DFT results

- SrRuP (space group P4/nmm, no. 129): PET-OMat-S (machine-learned potential) unit cell volume (Z = 2) 148.3 Å³, volume per atom 24.71 Å³
- CdI2-type manganese(II) iodide: optB88-vdW unit cell volume 100.3 Å³, number of formula units Z 1
- Li2ICl (space group P4/mmm, no. 123): GGA-PBEsol unit cell volume 86.66 Å³, number of formula units Z 1
- LaCr3 (space group R-3m, no. 166): r²SCAN unit cell volume (hexagonal axes, 120 atoms) 2497 Å³
- LaIrO3 (space group Pnma, no. 62): r²SCAN unit cell volume (20 atoms) 254.6 Å³
- Sc4GaGeN (space group Cmcm, no. 63): r²SCAN unit cell volume 517.2 Å³, number of formula units Z 4
- BaSi6 (space group Cmcm, no. 63): PET-MAD-S 1.6 (machine-learned potential) unit cell volume (Z = 4) 559.4 Å³
- MnTcO3 (space group R-3, no. 148): r²SCAN+U unit cell volume (hexagonal axes) 339.6 Å³, number of formula units Z 6, volume per atom 11.32 Å³
- YAlI (space group P-3m1, no. 164): vdW-DF2 unit cell volume (6 atoms) 191.9 Å³
- MgTe (space group Fm-3m): MACE-MPA-0 (machine-learned potential) unit cell volume 214.6 Å³, number of atoms in the cell 8
- ErBiS3 (space group Pnma, no. 62): r²SCAN+rVV10 unit cell volume 452.6 Å³, number of atoms in the cell 20
- Li2HgSiO4 (space group I-42m, no. 121): r²SCAN unit cell volume (Z = 2) 177.3 Å³, volume per atom 11.08 Å³
- ErAu2 (space group I4/mmm, no. 139): r²SCANh unit cell volume 120.7 Å³, number of formula units Z 2, volume per atom 20.12 Å³
- Ca6SiGeO2 (space group P4/mmm, no. 123): GGA-PBEsol unit cell volume 202.9 Å³, number of formula units Z 1, volume per atom 20.29 Å³
- In2MoO6 (space group P42/mnm, no. 136): r²SCAN unit cell volume 221.4 Å³, number of atoms in the cell 18
- InAl4BSb6 (space group P3m1, no. 156): SevenNet-0 (machine-learned potential) unit cell volume 347.8 Å³, number of formula units Z 1